oxygen difluoride (OF2) [Fm-3m] / vdW-DF3-opt2 / unit-cell volume: 118.4 Å³ / number of formula units Z: 4
Sn5GeSi2 [I-42m] / GFN1-xTB (tight binding) / volume of the unit cell: 466.1 Å³ / number of atoms in the cell: 16
Sr5Ti5O13 [P4/m] / DFT-r2SCAN / unit cell volume (Z = 1): 297.6 Å³
bismuth arsenate (BiAsO4) [I41/a] / r2SCAN+rVV10 / cell volume: 300.7 Å³ / number of formula units Z: 4 / volume per atom: 12.53 Å³